| Compound | Symmetry | Method | Result |
|---|---|---|---|
| Zr3Ti2Ag | #123 | PBEsol | unit cell volume 116.6 Å³; number of atoms in the cell 6 |
| Ag2MnF5 | #15 | PBE+U | unit cell volume (Z = 4) 475.5 Å³ |
| Mg5ZnO6 | #65 | PBEsol | volume of the conventional unit cell (24 atoms) 225.7 Å³ |
| TeSeO | #4 | r2SCAN+rVV10 | unit cell volume 1600 Å³; number of atoms in the cell 72; volume per atom 22.22 Å³ |
| MgZnCdS3 | #1 | HSE06 | volume of the unit cell 271.1 Å³; number of atoms in the cell 12 |
| HfZrO4 | P-4m2 | PET-OMat-S (machine-learned potential) | volume of the unit cell (6 atoms) 68.40 Å³ |
| Zn2CuAg | #74 | PBEsol | unit cell volume 222.3 Å³; number of formula units Z 4 |
| Li2NbSbO6 | #146 | PBEsol | volume of the conventional unit cell (hexagonal axes) 337.4 Å³; number of formula units Z 3 |